First-principles data

r2SCAN gives the Ag-Au-Cu-Ga compound AgAuCuGa₂ (Fmm2) a unit cell volume (Z = 4) of 317.4 Å³.

SG4 predicts that Sc3Ru2Cd (P4/mmm) has a unit cell volume (6 atoms) of 106.7 Å³.

GFN1-xTB (tight binding) gives SnGe6Si (I-4) a unit cell volume of 395.8 Å³ and a number of atoms in the cell of 16.

PBEsol gives the rubidium sodium lithium oxide RbNaLi₂O₂ (Pmn2₁) a unit cell volume of 188.4 Å³ and a number of atoms in the cell of 12.

MACE-MPA-0 (machine-learned potential) predicts that PbGeSO6 (P312) has a unit cell volume (Z = 1) of 110.9 Å³ and a volume per atom of 12.32 Å³.

r2SCAN+rVV10 predicts that the thallium calcium oxide Tl₃Ca₄O₉ (C2/m) has a unit cell volume of 441.3 Å³, a number of formula units Z of 2 and a volume per atom of 13.79 Å³.

PBEsol gives cubic zirconium(IV) oxide a unit cell volume of 130.1 Å³ and a number of formula units Z of 4.

MACE-MPA-0 (machine-learned potential) gives Y3Pd2Sn3 (P-62m) a unit cell volume (8 atoms) of 192.6 Å³.

PBE+U predicts that the Eu-Ni-In compound Eu₂Ni₂In (P4/mbm) has a unit cell volume of 228.6 Å³, a number of formula units Z of 2 and a volume per atom of 22.86 Å³.

PBEsol predicts that NaPbPt6O8 (Pm-3) has a unit cell volume of 192.0 Å³, a number of formula units Z of 1 and a volume per atom of 12.00 Å³.

rVV10 predicts that TaZr₂Se₂S₃Te (Cm) has a unit cell volume (18 atoms) of 440.9 Å³.

r2SCAN+rVV10 predicts that Sn₇In₉OTe₁₅ (R3m) has a unit cell volume (hexagonal axes) of 2889 Å³ and a number of atoms in the cell of 96.

r2SCAN+rVV10 predicts that Mg2GaPN4 (Pmn21) has a unit cell volume of 174.7 Å³ and a number of atoms in the cell of 16.

PBEsol predicts that GaKPH (P3m1) has a unit cell volume of 78.00 Å³, a number of atoms in the cell of 4 and a volume per atom of 19.50 Å³.

LDA gives NaCl-type columbium carbide a unit cell volume (8 atoms) of 86.10 Å³.

PBE gives MgCoO2 (P3m1) (remark: not the ground state) a unit cell volume (4 atoms) of 47.99 Å³ and a volume per atom of 12.00 Å³.

r2SCAN+rVV10 gives NbTeCl (P31m) a unit cell volume (9 atoms) of 227.6 Å³.

LDA predicts that Ta₂Sr₃O₃S₄ (P6₃) has a unit cell volume of 468.9 Å³, a number of atoms in the cell of 24 and a volume per atom of 19.54 Å³.

r2SCAN gives Li24CuNb7O28 (P1) a unit cell volume (60 atoms) of 595.2 Å³ and a volume per atom of 9.920 Å³.

rVV10 predicts that the lead vanadium molybdenum selenide Pb₂VMo₂Se₁₀ (P3̄m1) has a unit cell volume of 354.9 Å³, a number of formula units Z of 1 and a volume per atom of 23.66 Å³.

r2SCAN gives La3InPo6 (Cmc21) a unit cell volume (Z = 4) of 1602 Å³.

PET-OMat-S (machine-learned potential) gives ZrSiS₄ (R3̄m) a unit cell volume (hexagonal axes, 18 atoms) of 325.8 Å³ and a volume per atom of 18.10 Å³.

r2SCAN gives NaAsCO (R3m) (remark: doubtful) a unit cell volume (hexagonal axes) of 348.4 Å³ and a number of formula units Z of 3.

PBEsol gives Li₃NaH₄Se₄ (P2) a unit cell volume of 228.4 Å³ and a number of formula units Z of 1.